Calculated properties

r2SCAN+U gives Rb2GaNpBr6 (rubidium gallium neptunium bromide) [P21/c] an energy above hull of 64 meV/atom and a density of 4.21 g/cm³. r2SCAN+U gives LiAgNpBr6 [P-31c] an energy above hull of 7 meV/atom and a density of 5.19 g/cm³. r2SCAN meta-GGA predicts that K4Tl3MnO8 [C2/m] has an energy above hull of 109 meV/atom, a cohesive energy of 3.55 eV/atom, a density of 6.59 g/cm³ and a formation energy with spin-orbit coupling of -1.309 eV/atom. r2SCAN+U predicts that KMgFe(PO4)2 [P21/c] has an energy above hull of 0.0 meV/atom and a density of 3.07 g/cm³. r2SCAN meta-GGA predicts that intermetallic Sr4Ca3Au2 [C2/m] has an energy above hull of 27 meV/atom, a cohesive energy of 2.65 eV/atom, a density of 4.00 g/cm³ and a formation energy with spin-orbit coupling of -0.405 eV/atom. r2SCAN meta-GGA gives CdZn4S5 (cadmium zinc sulfide) [P3m1] an energy above hull of 23 meV/atom, a cohesive energy of 3.10 eV/atom and a density of 4.29 g/cm³. r2SCAN+rVV10 predicts that C8H9F2N3O4 [P21] has an energy above hull of 304 meV/atom, a cohesive energy of 4.73 eV/atom and a density of 1.83 g/cm³. r2SCAN+U+rVV10 predicts that AgMnScBr6 (silver manganese scandium bromide) [P-31c] has an energy above hull of 21 meV/atom and a density of 4.65 g/cm³.